Compound; Space group; Case; Method; Remark; Result
La2ZnGe3; Pmm2; -; r²SCAN; -; volume per atom 23.3 Å³ per atom
hexagonal MoP (0001) on a cubic RuS2 (100) substrate; -; -; r2SCAN+rVV10; -; "closest atomic contact across the interface 2.25 angstrom; interfacial dipole shift -0.315 eV"
hexagonal Mg (0001) on a trigonal PtSe2 (0001) substrate; -; -; r2SCAN+rVV10; -; "interface separation energy 0.775 J/m²; closest atomic contact across the interface 2.65 angstrom; contact potential across the interface -1.10 eV"
BaFe2OS2; Pmmn; -; r²SCAN; -; "E above hull 16 meV/atom; cohesive energy (E_coh) 4.85 eV atom⁻¹; ρ 4.48 g cm⁻³"
AgZnGaS3; I-42d; -; HSE; -; "calculated direct band gap 2.43 eV; calculated band-gap energy (incl. SOC) 2.42 eV"
Co2Ni3Cu; P4/mmm; -; r²SCAN; metallic, and in good metals electrons carry most of the heat; "ratio of bulk modulus to shear modulus 2.43; longitudinal acoustic velocity 5.95 km/s; shear-wave speed cs 3.07 km/s; average acoustic velocity 3.44 km/s; T_Debye 464 K; κph,min 1.4 W m⁻¹ K⁻¹"
MgHfPt4Si2; Amm2; -; r²SCAN; -; "C11 412 GPa; C12 141 GPa; C13 106 GPa; C22 243 GPa; C23 178 GPa; C33 245 GPa"
NiPt3; Imm2; -; r²SCAN; -; "C11 412 GPa; C12 160 GPa; C13 164 GPa; C22 341 GPa; C23 170 GPa; C33 395 GPa"
YPtAl; Pnma; (001) surface, Y-terminated, with Pt beneath; r²SCAN; -; Y surface-atom displacement along the outward normal, referenced to the slab center -0.06 angstrom
Zr4AsN2S; P-6m2; -; r²SCAN; -; "Zr 4d projected DOS at the Fermi level (states/eV per Zr atom) 0.70; As 4s projected DOS at the Fermi level (states/eV per As atom) 0.010; As 4p projected DOS at the Fermi level (states/eV per As atom) 0.18; N 2p projected DOS at the Fermi level (states/eV per N atom) 0.077; S 3p projected DOS at the Fermi level (states/eV per S atom) 0.086"
K2Mg2TeO6; C2/m; -; r2SCAN shifted to the HSE06 gap; -; "static index of refraction (electronic only) 1.68; high-frequency dielectric constant 2.83; 589 nm refractive index 1.70; long-wavelength birefringence 0.030; birefringence value (Δn) at λ = 589 nm 0.031; Abbe coefficient 50"
ZnSnAs2; R3m; holes; r2SCAN+SOC; The undoped crystal's own electrons and holes change the coefficient by 10 μV/K or more up to 10¹⁹ per cm³ at 300 K, up to 10²⁰ at 600 K and up to 10²⁰ at 900 K, and the second set's often at heavier doping and lower temperature too. Those values, of which some even have their sign reversed, hang on the gap, and on giving electrons and holes the same relaxation time. r2SCAN usually makes a gap too narrow. HSE06 gives these bands a gap of 0.04 eV; "Seebeck coefficient at 900 K and a carrier concentration of 1e+18 cm⁻³ -90 uV/K; Seebeck coefficient at 900 K and a carrier concentration of 1e+19 cm⁻³ -78 uV/K; Seebeck coefficient at 900 K and a carrier concentration of 1e+20 cm⁻³ 53 uV/K; Seebeck coefficient at 900 K and a carrier concentration of 1e+21 cm⁻³ 82 uV/K"